{"formula": "orthorhombic sodium selenide Na2Se3", "sg": "No. 62", "case": "I incorporated on the Se sublattice, site 4c at 0.02 0.25 0.65", "xc": "r²SCAN with HSE06 band edges", "remark": "further charges may be stable", "(+/−) charge transition level above the VBM [eV]": 0.49, "(+/−) charge transition level below the CBM [eV]": 0.90}
{"formula": "tetragonal NpCs2Se2Br2", "sg": "No. 139", "xc": "r²SCAN+rVV10", "volume per atom [A^3/atom]": 38.9}
{"formula": "Li3VTe4", "sg": "P-43m", "xc": "r²SCAN+SOC", "remark": "doubtful", "m_h* (harmonic average over directions) [m0]": 1.215}
{"formula": "orthorhombic barium cadmium titanium oxide BaCd2Ti2O7", "sg": "No. 44", "xc": "r²SCAN shifted to the HSE06 gap", "direct-transition absorption onset at α = 1 × 10⁴ cm⁻¹ [eV]": 4.13, "calculated absorption edge offset above E_g [eV]": 0.85, "direct-transition absorption onset at α = 10 × 10⁴ cm⁻¹ [eV]": 4.21, "α_direct at λ = 589 nm [per μm]": 0.00, "ideal PCE at 0.5 μm absorber thickness (direct transitions only) [%]": 0.0}
{"formula": "La2InGaO6", "sg": "P21/c", "case": "at 600 K", "xc": "r²SCAN", "median heat-carrier MFP [nm]": 16, "v_median of heat-carrying phonons [km s⁻¹]": 2.8, "median relaxation time τ of the heat carriers [ps]": 5.9}
{"formula": "orthorhombic intermetallic TbNiAl2", "sg": "No. 63", "xc": "r²SCAN", "real permittivity ε′ at 633 nm": -0.58, "imaginary permittivity ε″ at 633 nm": 19}
{"formula": "tetragonal intermetallic Ca5Au4Ga", "sg": "No. 123", "xc": "r²SCAN", "average Bader volume of Ca [Å3]": 14.0, "average Bader volume of Au [Å3]": 33.3, "average Bader volume of Ga [Å3]": 33.5}
{"formula": "Au(SeO3)Cl", "sg": "P-1", "case": "interstitial Cl", "xc": "r²SCAN+rVV10 with HSE06 band edges", "no. of unpaired e⁻ (charge +1)": 0.00, "no. of unpaired e⁻ (charge 0)": 1, "no. of unpaired e⁻ (charge -1)": 0.00}
{"formula": "trigonal rubidium barium dysprosium bromide RbBaDyBr6", "sg": "No. 163", "xc": "r²SCAN+rVV10", "electron DOS effective mass [m0]": 5.9, "N_C (300 K) [per cm³]": 3.6e+20, "energy offset of the second conduction band from the first [eV]": 0.00, "valence-band hole effective mass [m0]": 3.4, "valence band DOS mass [m0]": 4.6, "effective density of states in the valence band at 300 K [per cm³]": 2.5e+20}
{"formula": "monoclinic rhodium titanium sulfide Rh2TiS4", "sg": "No. 12", "xc": "r²SCAN", "shear modulus [GPa]": 58.3, "elastic modulus (E) [GPa]": 147, "transverse contraction ratio": 0.26, "ρ [g cm⁻³]": 5.34, "inverse volume compressibility [GPa]": 102, "universal elastic anisotropy index": 0.30}
{"formula": "Zn4BeS5", "sg": "I-4m2", "xc": "r²SCAN", "electron Fröhlich parameter α_e": 0.569, "electron-polaron binding energy E_b [meV]": 27, "electron-polaron mass m_pol [m0]": 0.26, "hole polaron coupling constant (Froehlich alpha)": 0.963, "E_bind of the hole polaron [meV]": 46, "hole effective mass including the polaron correction [m0]": 0.78}
{"formula": "monoclinic cesium niobium fluoride Cs2NbF7", "sg": "No. 15", "xc": "r²SCAN", "main component V_zz of the EFG tensor at Cs [×10²¹ V/m²]": 6.86, "asymmetry parameter of the electric field gradient at Cs": 0.68, "Cs quadrupolar coupling constant C_Q (absolute value) [MHz]": 0.569, "highest Cs NQR frequency [MHz]": 0.116, "main component V_zz of the EFG tensor at Nb [×10²¹ V/m²]": -7.72, "asymmetry parameter of the electric field gradient at Nb": 0.90}